Ir2MgSi (space group P4/mmm) was studied in r2SCAN, where its average QTAIM atomic volume of Mg equals 5.2 Å³, its average QTAIM atomic volume of Ir equals 21.7 Å³ and its average QTAIM atomic volume of Si equals 7.3 Å³. Within r²SCAN+rVV10, C12H8INO2 (space group Fdd2) is found to have an average QTAIM atomic volume of C of 10.7 Å³, an average QTAIM atomic volume of H of 5.9 Å³, an average QTAIM atomic volume of O of 16.0 Å³, an average QTAIM atomic volume of N of 7.1 Å³ and an average QTAIM atomic volume of I of 43.9 Å³.